Computed values

crystal, space group, system, functional, result
SrHfGe₂O₇, C2, evaluated at temperature T = 600 K, r2SCAN meta-GGA, median mean free path of heat-carrying phonons 6.3 nm; median group speed of heat-conducting phonon modes 2.7 km/s; median relaxation time of heat-carrying phonons 2.0 ps
SrLa₅Sn₃, P6₃/mcm, -, r2SCAN meta-GGA, number of 5p electrons per tin atom in filled states 3.1; centroid of the occupied Sn 5p PDOS (EF = 0) -1.89 eV
Hg₂BeTe₃, Cmc2₁, Hgᵢ center, DD-RSH-CAM, trap level Et − Ev (2+/1+) 0.35 eV; trap depth Ec − Et (2+/1+) 1.09 eV; trap level Et − Ev (1+/0) 0.65 eV; trap depth Ec − Et (1+/0) 0.79 eV
MgCdSn2P4, I-4, -, PET-OMat-S (machine-learned potential), Hill-averaged shear modulus GH 29.17 GPa; Hill-averaged Young's modulus 74.45 GPa; C11 81.29 GPa; C12 42.29 GPa; C13 43.36 GPa; C33 77.94 GPa